First-principles data

| Crystal | Space group | Method | Result |
|---|---|---|---|
| CdGa2O4 | R3m | DFT (PBEsol) | unit cell volume (hexagonal axes) 501.2 Å³; number of formula units Z 6; volume per atom 11.93 Å³ |
| RbPrCdTe3 | Cmcm | r²SCAN+rVV10 | unit cell volume 883.2 Å³; number of atoms in the cell 24; volume per atom 36.80 Å³ |